## B₂CO [I4̄2d, #122]
HSE results
volume of the unit cell (Z = 4): 101.4 Å³

## FeSi31 [I-43m]
r²SCAN results
cell volume V (Z = 2): 1293 Å³

## AgInSiS4 [I-4]
r2SCAN+rVV10 results
conventional cell volume: 330.7 Å³
number of atoms in the cell: 14

## Pt₅RuGe₂Si [Amm2, #38]
GGA-PBEsol results
volume of the conventional unit cell: 268.1 Å³
number of formula units Z: 2
volume per atom: 14.89 Å³

## W3Mo5N8 [P3m1]
GGA-PBEsol results
volume of the unit cell: 158.0 Å³
number of atoms in the cell: 16

## AlMoCo₄ [F4̄3m, #216]
GGA-PBEsol results
cell volume (24 atoms): 274.3 Å³

## Ba₂ZrSnO₆ [Fm3̄m, #225]
PET-OMAD-S (machine-learned potential) results
cell volume (40 atoms): 572.3 Å³
volume per atom: 14.31 Å³

## BAl₂PAs₂ [Immm, #71]
r²SCAN results
cell volume (12 atoms): 190.6 Å³